crystal  symmetry  functional  result
monoclinic La₆GeAs₂S₃  C2/m, No. 12  r2SCAN+rVV10  barycentre of the filled part of the S 3p band referenced to the Fermi energy -4.31 eV
trigonal Tl₃Cu₂PdBr₈  P-3m1, No. 164  r2SCAN+U+rVV10  barycentre of the filled part of the Pd 4d band referenced to the Fermi energy -3.01 eV; electron occupation of the 4p subshell per bromine atom 5.4; barycentre of the filled part of the Br 4p band referenced to the Fermi energy -2.73 eV